Calculations on the 119Sn Mössbauer spectrum of Zn2Ga8Sn [Cmmm] with r²SCAN yield an isomer shift (IS) at the Sn site relative to CaSnO3 or SnO2 of 2.88 mm/s, a quadrupole splitting (QS) at the Sn site of -0.26 mm/s, a principal component of the electric field gradient at the tin site of 3.07 ×10²¹ V/m² and an asymmetry parameter of the electric field gradient at Sn of 0.27.

With HSE06 + spin-orbit coupling, we obtain for conduction electrons in In2SnTe [I-42d] a maximum power factor per unit relaxation time (PF/τ) for Seebeck magnitudes ≥ 100 μV/K at 600 K of 1.5 ×10¹⁰ W/(m K² s) and a maximum power factor per unit relaxation time (PF/τ) for Seebeck magnitudes ≥ 100 μV/K at 900 K of 3.9 ×10¹⁰ W/(m K² s).

Calculations on the (111) surface of In4SnSe8 [P-4] with r²SCAN+rVV10 yield a surface energy per unit area of 0.6 J m⁻².

Calculations on NbVRh2 [P4/mmm] with r²SCAN yield a cell volume per atom of 15 A^3/atom.

With r²SCAN, we obtain for KNaTiO3 [C2/c] a magnetic moment per atom of 0.0 μB per atom.

With r²SCAN+rVV10, we obtain for RbIn4Br5 [I4/m] a cell volume per atom of 36 A^3/atom.

Calculations on Rh (110)/DyNiSb (110) with r²SCAN+rVV10 (remark: this method failed a lab check: work of separation) yield a work per unit area to separate the interface into two free surfaces of 3.65 J m⁻².

With r²SCAN, we obtain for LaRhPdP2 [P4/nmm] a principal component of the electric field gradient at the lanthanum site of -1.21 ×10²¹ V/m², an asymmetry parameter of the electric field gradient at La of 0.00, a La quadrupolar coupling magnitude of 6.02 MHz, a max. NQR freq. (La) of 1.29 MHz, a principal component of the electric field gradient at the rhodium site of -4.60 ×10²¹ V/m² and an asymmetry parameter of the electric field gradient at Rh of 0.00.